* wurtzite GaAs (P63mc), biaxially strained by +3% in the (11-20) plane, cell otherwise fixed: GFN1-xTB (tight binding) softest optical mode frequency at q = 0 (negative if unstable) 51.72 1/cm
* rock-salt CaO (Fm-3m), biaxially strained by +2% in the (110) plane, cell otherwise fixed: PBEsol softest optical mode frequency at q = 0 (negative if unstable) 229.3 1/cm
* Y2C electride (R-3m), +3% shear strain between [11-20] and [1-100]: HSE06 softest optical mode frequency at q = 0 (negative if unstable) 127.0 1/cm
* TiTe2 (P63mc), (0001) in-plane biaxial strain of +3%: HSE06+D3(BJ) softest optical mode frequency at q = 0 (negative if unstable) 30.05 1/cm
* As2O2Te (I4/mmm): HSE06 softest optical mode frequency at q = 0 (negative if unstable) -263.4 1/cm
* ScPt2Ni (P4/mmm): r²SCAN softest optical mode frequency at q = 0 (negative if unstable) 113.2 1/cm
* delafossite AgInO2 (R-3m), -3% uniaxial strain along [11-20]: WC softest optical mode frequency at q = 0 (negative if unstable) 71.05 1/cm
* Na2MgZrSe4 (P2/m): PBEsol softest optical mode frequency at q = 0 (negative if unstable) 48.50 1/cm